formula	space group	method	result
CoNiCu₂	No. 99	EAM (force field)	unit cell volume (4 atoms) 45.75 Å³
ordered SnS₀.₂₅Se₀.₇₅	No. 6	rev-vdW-DF2	unit cell volume (8 atoms) 213.5 Å³; volume per atom 26.68 Å³
YCu₂Si₂	No. 139	r²SCAN	unit cell volume (10 atoms) 155.8 Å³
Ca16Si3Sb2Te7	P1	r²SCAN	cell volume 826.8 Å³; number of formula units Z 1; volume per atom 29.53 Å³
AuSb₄P₅	No. 2	r²SCAN+rVV10	conventional cell volume (Z = 8) 1931 Å³
Hf₂Zr₄C₃N₃	No. 8	r²SCAN	unit cell volume (24 atoms) 297.4 Å³
BaYAuTe₃	No. 63	r²SCAN+rVV10	cell volume 758.4 Å³; number of atoms in the cell 24
K₅CoO₂Se	No. 123	r²SCAN+rVV10	unit-cell volume (9 atoms) 240.2 Å³
Cs₃NaPu₂Cl₉	No. 164	r²SCAN+U	conventional cell volume 505.5 Å³; number of atoms in the cell 15
RuGa₂Al₆	No. 189	PET-OMat-S (machine-learned potential)	unit cell volume 146.9 Å³; number of atoms in the cell 9
L12 Ni₃Mn	-	GGA-PBEsol	volume of the unit cell 43.07 Å³; number of atoms in the cell 4
SrMg₉Ag₃	No. 12	r²SCAN	cell volume V (26 atoms) 579.0 Å³
Rb₂Be₂MnS₄	No. 15	r²SCAN	unit-cell volume (36 atoms) 775.4 Å³; volume per atom 21.54 Å³
IrMoO₅	No. 38	PET-OMAD-S (machine-learned potential)	unit cell volume (Z = 2) 181.1 Å³; volume per atom 12.94 Å³
K4PtNi	R-3m	GGA-PBEsol	unit cell volume (hexagonal axes, 18 atoms) 632.5 Å³
ordered PbGe₀.₅Si₀.₅	No. 12	PET-OMAD-S (machine-learned potential)	unit cell volume 488.1 Å³; number of atoms in the cell 16